First-principles data

Q: What does HSE give for As2 Ge3 O12 Sr1 (P-3)?
A: The volume of the conventional unit cell (18 atoms) is 194.4 Å³.

Task: estimate the vdW-DF2 result for Al2 In3 N4 Sb1 (R3m).
Answer: volume of the conventional unit cell (hexagonal axes) 548.8 Å³ and number of formula units Z 3

Task: estimate the PET-MAD-S 1.6 (machine-learned potential) result for Ge1 O4 W1 (P4/mmm).
Answer: volume of the conventional unit cell (Z = 1) 59.16 Å³

Task: estimate the LDA result for Pd6 Si1 (P4/mmm).
Answer: volume of the conventional unit cell (7 atoms) 101.1 Å³

Task: estimate the LDA result for Co4 Ge3 Si1 (Cm).
Answer: volume of the conventional unit cell 195.1 Å³ and number of atoms in the cell 16

Q: What does r2SCAN+D3(BJ) give for NiSeS (R-3m)?
A: The volume of the conventional unit cell (hexagonal axes, 18 atoms) is 305.3 Å³.

Task: estimate the PBEsol+D3(BJ) result for Cd1 Sb2 Sr2 (Cmc2_1).
Answer: volume of the conventional unit cell 612.2 Å³ and number of atoms in the cell 20

Task: estimate the PET-OMAD-S (machine-learned potential) result for L21 NbRu2Al.
Answer: volume of the conventional unit cell 229.6 Å³ and number of atoms in the cell 16

Q: What does GFN1-xTB (tight binding) give for Nb1 S1 Se7 W3 (P3m1)?
A: The volume of the conventional unit cell is 219.6 Å³ and the number of formula units Z is 1.

Q: What does HSE give for Rb2KCl3 (P-3m1)?
A: The volume of the conventional unit cell is 211.2 Å³ and the number of atoms in the cell is 6.

Task: estimate the GGA-PBEsol result for zinc-blende mercuric selenide (F-43m).
Answer: volume of the conventional unit cell (8 atoms) 232.1 Å³

Q: What does GGA-PBEsol give for Ag2Cu3PdSn2 (Pm)?
A: The volume of the conventional unit cell is 124.9 Å³ and the number of formula units Z is 1.

Task: estimate the r²SCAN result for Al5 P4 Sb1 (Imm2).
Answer: volume of the conventional unit cell 440.6 Å³, number of formula units Z 2 and volume per atom 22.03 Å³

Task: estimate the r2SCAN+rVV10 result for Ag3 Cs1 Pr2 Te5 (Cmcm).
Answer: volume of the conventional unit cell (44 atoms) 1417 Å³

Q: What does r²SCAN give for C3 Ca1 K3 N6 Na1 (R-3m)?
A: The volume of the conventional unit cell (hexagonal axes) is 639.7 Å³ and the number of atoms in the cell is 42.

Q: What does GGA-PBEsol give for Cu1 Hg1 Na1 S4 Si1 (I-4)?
A: The volume of the conventional unit cell (16 atoms) is 337.8 Å³ and the volume per atom is 21.11 Å³.

Q: What does MEAM (force field) give for Nb6Fe7 (R-3m)?
A: The volume of the conventional unit cell (hexagonal axes) is 562.8 Å³, the number of atoms in the cell is 39 and the volume per atom is 14.43 Å³.

Q: What does r²SCAN give for Co2 Ni3 Si3 V4 (C2)?
A: The volume of the conventional unit cell (Z = 2) is 277.9 Å³.

Q: What does HSE12 give for Ga1 Ir2 Sc1 (Fm-3m)?
A: The volume of the conventional unit cell is 237.5 Å³ and the number of atoms in the cell is 16.

Task: estimate the r2SCAN+rVV10 result for Cs2 Hg1 I1 (Cmcm).
Answer: volume of the conventional unit cell 842.6 Å³ and number of formula units Z 4

Q: What does HSE give for barium chromate(VI) (BaCrO4) (I4_1/amd)?
A: The volume of the conventional unit cell is 425.3 Å³ and the number of atoms in the cell is 24.

Q: What does GGA-PBEsol give for Nb4 P5 (I4/m)?
A: The volume of the conventional unit cell (Z = 2) is 297.2 Å³.

Task: estimate the r2SCAN+rVV10 result for Ba2 Cl1 F2 I1 (P4mm).
Answer: volume of the conventional unit cell (6 atoms) 159.4 Å³

Q: What does GGA-PBE give for CsCl-type TiCo (remark: doubtful)?
A: The volume of the conventional unit cell (Z = 1) is 26.21 Å³.